Computed values

r2SCAN run on Cr contact on β-Ga2O3 (-201) finished: interfacial energy = 1.61 J m-2
r2SCAN run on Na2LuMoO4(PO4) (No. 73) finished: enthalpy of formation = -2.69 eV per atom
r2SCAN run on Ti3PdIn2 (No. 123) finished: n(In 5p) per atom summed over filled states = 2.5, band center ε_5p − E_F of occupied In states = -3.43 eV
r2SCAN+rVV10 run on ScPt (110)/NiF2 (110) interface (remark: this method failed a lab check: work of separation) finished: work of interfacial separation = 1.49 J m-2
r2SCAN run on TaIr3 on AlN(0001) finished: interfacial energy = 2.70 J m-2
r2SCAN shifted to the HSE06 gap run on Cs3KAs2O5 (No. 8) finished: direct optical absorption onset E_onset at 1 μm⁻¹ = 3.82 eV, computed absorption threshold measured from the band-gap energy = 0.05 eV, direct optical absorption onset E_onset at 10 μm⁻¹ = 4.10 eV, α_dir(589 nm) = 0.00 per μm, ideal solar cell efficiency for a 0.5 μm thick absorber with direct absorption only = 0.2 %
r2SCAN run on NaNdO2 (No. 141) finished: Na-site V_zz = 2.20 ×10²¹ V/m², η of the EFG at Na = 0.00, magnitude of the Na quadrupole coupling constant = 5.52 MHz, highest NQR transition frequency for Na = 2.76 MHz, O-site V_zz = -1.64 ×10²¹ V/m², η of the EFG at O = 0.79
r2SCAN run on In7Ga5 (No. 25) finished: unscreened Drude plasma frequency ħω_p = 8.86 eV, lowest of the three principal unscreened plasma energies = 7.99 eV, lowest plasmon energy ħω_pl = 11.86 eV, −ε′/ε″ (633 nm) = 2.7, fraction of incident sunlight absorbed by an opaque specimen = 9 %, visible light transmittance of a 10 nm film = 12 %
r2SCAN+U run on BiCuIrO6 (No. 7) finished: largest sphere-integrated spin magnetic moment = 0.74 Bohr magnetons, energy of the lowest competing magnetic order relative to the lowest altermagnetic order = -11 meV per magnetic atom
r2SCAN+rVV10 run on Ti3Cu3Sb4 (No. 43) finished: V/N = 19.2 Å^3/atom
r2SCAN+rVV10 run on K2CaZnBi2 (No. 72) finished: K-site V_zz = -1.20 ×10²¹ V/m², η of the EFG at K = 0.26, magnitude of the K quadrupole coupling constant = 1.75 MHz, highest NQR transition frequency for K = 0.884 MHz, Ca-site V_zz = 1.93 ×10²¹ V/m², η of the EFG at Ca = 0.40
r2SCAN run on SmRu2B2 (No. 70) finished: plasma frequency ω_p = 2.87 eV, root-mean-square Fermi velocity = 3.72 ×10⁵ m/s, ρλ = 24.6 ×10⁻¹⁶ Ω m², lowest plasma frequency ω_p = 1.94 eV, ω_p,max = 3.36 eV, ρλ product along the best axis = 19.5 ×10⁻¹⁶ Ω m²
HSE06 run on La2NiGaO6 (P21/c) finished: computed E_gap = 1.55 eV
r2SCAN+rVV10 run on tungsten dioxide (No. 194), temperature: 300 finished: r2SCAN-BTE phonon thermal conductivity at room temperature, maximised over all directions = 266.52 W/(m K), average lattice thermal conductivity κ_L at room temperature without isotope scattering (Boltzmann transport equation, r2SCAN) = 191.43 W/(m K), relative weight of four-phonon processes in the scattering of heat-conducting phonons at room temperature (r2SCAN Boltzmann transport) = 1.9 %, κ-weighted median phonon MFP (r2SCAN, BTE, 300 K) = 233.4 nm, lattice thermal conductivity along the a axis at room temperature from the Boltzmann transport equation with r2SCAN = 266.52 W/(m K), κ_ph(300 K) parallel to b from the Peierls–Boltzmann equation at the r²SCAN level = 266.52 W/(m K)
r2SCAN run on Al2WO6 (No. 14), spin-paired calculation finished: V/N = 10.2 Å^3/atom
r2SCAN run on Sc3InN2 (P63/mmc) (remark: metallic, and in good metals electrons carry most of the heat) finished: electronic thermal conductivity from the Wiedemann–Franz law at room temperature = 41 W/(m K), K/G = 1.40, longitudinal wave speed c_L = 7.07 km s⁻¹, sound velocity v_T (shear mode) = 4.28 km s⁻¹, v_m = 4.73 km s⁻¹, T_Debye = 569 K, glass limit of κ_lat = 1.4 W/(m K)
r2SCAN run on HfTiAl (11-20) surface (No. 164) (remark: on (11−20), nearest to Ti) finished: r2SCAN E_act for H2O_ads dissociation = 0.25 eV, E_TS for H2O dissociation in r2SCAN = -0.662 eV
r2SCAN run on La2Rh5P2 (No. 123) finished: P-site V_zz = 5.32 ×10²¹ V/m², η of the EFG at P = 0.00
r2SCAN run on YPd6Au6 (No. 71) finished: N_4d(E_F) of Y in states/(eV·Y atom) = 0.31, N_4d(E_F) of Pd in states/(eV·Pd atom) = 0.53, N_5d(E_F) of Au in states/(eV·Au atom) = 0.099
HSE06 run on Ta2WSeS5 (No. 8) finished: computed E_gap = 0.00 eV
r2SCAN+rVV10 with HSE06 band edges run on C2/m NiPS3(001) on C2/c Ta2O5(100) finished: hole barrier from NiPS3 into Ta2O5 = 2.11 eV, electron barrier from Ta2O5 into NiPS3 = 0.42 eV
r2SCAN run on Zn3V2O8 (Cmce), Cu substituting for Zn (site 1 of 2), 1 in 6 finished: net magnetic moment of the simulation cell (spin only) = 1 Bohr magnetons, max. atomic spin moment m_s = 0.679 Bohr magnetons
r2SCAN run on Ca3Co2Sn7 (Cmmm) finished: average Bader charge of Ca = 1.37 e, average Bader charge of Co = -0.58 e, average Bader charge of Sn = -0.42 e
PBEsol run on Sc2Al3Ge2 (100) surface (No. 12), 9.6 Å slab finished: density of states within about 0.2 eV of the Fermi energy = 0.568 states/eV per atom